First-principles data

r²SCAN+rVV10 predicts that InBi₂ intermetallic (P2₁/m) has an energy above hull of 61 meV/atom, a cohesive energy of 2.55 eV/atom, a states at Fermi level of 0.33 per eV per atom, an unenhanced Sommerfeld coefficient of 2.31 mJ/(mol K²), a density of 9.26 g/cm³ and a formation energy with spin-orbit coupling of 0.036 eV/atom.